Calculated properties

Calculations on langasite-type NbAl3Sr3Si2O14 with DFT-HSE06 yield a calculated minimum vertical gap between the valence and conduction bands of 5.68 eV and a calculated band gap with SOC of 5.64 eV.

With DFT-HSE06, we obtain for scheelite-type PbWO4 (I41/a) (on the r2SCAN structure) a calculated minimum vertical gap between the valence and conduction bands of 4.55 eV. When it is measured, the band gap is 3.9 eV (scheelite).

With DFT-HSE06, we obtain for indium(I) tetrafluoroborate (Pnma) a calculated minimum vertical gap between the valence and conduction bands of 5.38 eV and a calculated band gap with SOC of 5.34 eV.

Calculations on VRh2Na3Se6 (C2/m) with DFT-HSE06 yield a calculated minimum vertical gap between the valence and conduction bands of 1.63 eV.

With DFT-HSE06, we obtain for MoTl3O3F3 (R3) a calculated minimum vertical gap between the valence and conduction bands of 4.20 eV, a calculated band gap with SOC of 3.89 eV and a calculated minimum vertical band gap in the presence of SOC of 4.02 eV.

With DFT-HSE06, we obtain for HfU2Rb2Se6 (C2/m) a calculated minimum vertical gap between the valence and conduction bands of 0.99 eV.

With r2SCAN+U+rVV10, we obtain for MnLi2KBr6 (P-1) a calculated minimum vertical gap between the valence and conduction bands of 0.53 eV.

Calculations on Ti4Ce3SrO12 (Pm) with DFT-HSE06 yield a calculated minimum vertical gap between the valence and conduction bands of 0.55 eV.